{"compound": "tetragonal strontium nickel tungstate", "method": "r2SCAN", "cell volume V [Å³]": 244.2, "number of atoms in the cell": 20}
{"compound": "ScCdGaC2", "space_group": "P-4m2", "method": "PBEsol", "volume of the conventional unit cell (Z = 1) [Å³]": 76.15}
{"compound": "Al3CuTi", "space_group": "I4mm", "method": "mBEEF", "unit cell volume (Z = 2) [Å³]": 147.4, "volume per atom [Å³]": 14.74}
{"compound": "AgLi2Sb", "space_group": "F-43m", "method": "PBE", "cell volume [Å³]": 294.5, "number of atoms in the cell": 16}